- TiV2C2 [R-3m, No. 166], element: V: r²SCAN, harmonic, at constant volume Cv (r2SCAN, harmonic, T = 298 K) 87.5 J/(mol K)
- TiNi2Pt2 [P2/c, No. 13], superlattice with 2/2 periodicity: PBEsol+DMFT coefficient of the T-linear term in the electronic heat capacity 31.330 mJ/(mol K²)
- Ba5In5Si [P-6m2, No. 187]: DFT-r2SCAN energy above hull (E_hull) 86 meV per atom, E_coh 2.95 eV/atom, total density of states (TDOS) at EF 0.38 per eV per atom, Sommerfeld parameter γ from the bare DOS at EF 9.9 mJ/(mol K²), density 5.50 g/cm³
- Zr2TaMn [P4mm, No. 99]: DFT-r2SCAN energy above hull (E_hull) 146 meV per atom, E_coh 5.56 eV/atom, total density of states (TDOS) at EF 1.02 per eV per atom, Sommerfeld parameter γ from the bare DOS at EF 9.60 mJ/(mol K²), density 9.46 g/cm³, spin-orbit-corrected formation energy per atom 0.075 eV/atom